Computed values

DFT (PBEsol) predicts that CaGe2 (space group P63mc) has a unit-cell volume of 138.7 Å³ and a number of atoms in the cell of 6.
r2SCAN+SOC gives BaIr2 (space group P4332) a unit-cell volume (Z = 4) of 307.0 Å³.
SevenNet-l3i5 (machine-learned potential) predicts that Al₆NiIrCu₄ (space group P4mm, tetragonal) has a unit-cell volume of 158.3 Å³ and a number of formula units Z of 1.
PET-OMat-S (machine-learned potential) predicts that Ti₃SiO₈ (space group C2/m, monoclinic) has a unit-cell volume (24 atoms) of 239.7 Å³.
r2SCAN+rVV10 gives NpRb₂I₂Br₄ (space group C2/m, monoclinic) a unit-cell volume (18 atoms) of 692.8 Å³.
DFT (PBE) predicts that orthorhombic yttrium manganite (space group Pnma, orthorhombic) has a unit-cell volume (Z = 4) of 229.8 Å³.
rev-vdW-DF2 gives SiP (silicon phosphide) (space group R3̄m, rhombohedral) a unit-cell volume (hexagonal axes, Z = 6) of 243.8 Å³.
r2SCAN+rVV10 predicts that zeta-vanadium pentoxide has a unit-cell volume of 512.0 Å³ and a number of formula units Z of 6.